MoAlF$_6$ in Fm$\bar{3}$m | MACE-MPA-0 (machine-learned potential) | cell volume: 480.8 Å³ | number of atoms in the cell: 32 | volume per atom: 15.02 Å³
AlB7As8 in Pmm2 | PBE+D3(BJ) | cell volume V: 293.3 Å³ | number of formula units Z: 1
Hf$_2$Nb$_4$B$_2$C$_3$ in C2 | GGA-PBE | volume of the conventional unit cell (Z = 2): 288.4 Å³
KNbF$_6$ in Fm$\bar{3}$m | r²SCAN | volume of the unit cell (32 atoms): 753.9 Å³
YTaON$_2$ in P1 | r²SCAN | cell volume V: 494.4 Å³ | number of formula units Z: 8
ordered CdGe$_{0.25}$Si$_{0.75}$Sb$_{0.25}$As$_{1.75}$ in P1 | r2SCAN+rVV10 | cell volume V: 395.0 Å³ | number of atoms in the cell: 16
LaAl2N3 in Cmc21 | r2SCANh | volume of the unit cell (Z = 4): 314.6 Å³ | volume per atom: 13.11 Å³
2H-AgAlO$_2$ | PET-MAD-S 1.6 (machine-learned potential) | unit cell volume: 88.18 Å³ | number of atoms in the cell: 8
SnI$_2$ in P6$_3$mc | r2SCAN+rVV10 | cell volume V (6 atoms): 244.1 Å³
beta-InCl | HSE | volume of the conventional unit cell (Z = 4): 249.6 Å³ | volume per atom: 31.20 Å³
ordered SrZr$_{0.5}$Ti$_{0.5}$O$_3$ in Fm$\bar{3}$m | rigid-ion Morse (force field) | volume of the unit cell (40 atoms): 525.8 Å³
Al$_4$CO$_4$ in Cmc2$_1$ | CHGNet 0.3.0 (machine-learned potential) | unit cell volume (36 atoms): 457.0 Å³ | volume per atom: 12.69 Å³
ordered Mo$_{0.75}$W$_{0.25}$S$_{1.25}$Se$_{0.75}$ in P3m1 | GFN1-xTB (tight binding) (remark: doubtful: it relaxed to a cell whose proportions differ from the given one's by over 8%) | unit-cell volume (12 atoms): 218.2 Å³
Zr$_2$Ir$_5$AlB$_2$ in P4/mbm | GGA-PBE | unit cell volume: 277.8 Å³ | number of atoms in the cell: 20 | volume per atom: 13.89 Å³
LiBiCl4 in C2/m | DFT-LDA | cell volume (Z = 2): 286.2 Å³
Sc$_2$Cu$_4$Al$_5$Ga in Cmmm | PET-OMat-S (machine-learned potential) | cell volume V: 381.2 Å³ | number of formula units Z: 2